[r2SCAN, harmonic, at constant volume] TaTiN (space group #129): molar heat capacity at constant volume at 298 K (harmonic, r²SCAN) = 59.1 J/(mol K)
[r2SCAN] GaAuV2 (space group #129): E above hull = 54 meV/atom, cohesive energy of the solid = 4.09 eV/atom, N(E_F) = 0.76 per eV per atom, γ_band = 7.16 mJ/(mol K²), crystallographic density D_x = 10 g cm⁻³, formation energy per atom including spin-orbit coupling = -0.202 eV/atom
[r2SCAN] V4TiS8 (space group #194): E above hull = 76 meV/atom, cohesive energy of the solid = 4.84 eV/atom, N(E_F) = 0.26 per eV per atom, γ_band = 8.1 mJ/(mol K²), crystallographic density D_x = 3.90 g cm⁻³
[r2SCAN] Ba2CuAu3As4 (space group P-4m2): E above hull = 77 meV/atom, cohesive energy of the solid = 3.58 eV/atom, N(E_F) = 0.41 per eV per atom, γ_band = 9.6 mJ/(mol K²), crystallographic density D_x = 9.05 g cm⁻³, formation energy per atom including spin-orbit coupling = -0.612 eV/atom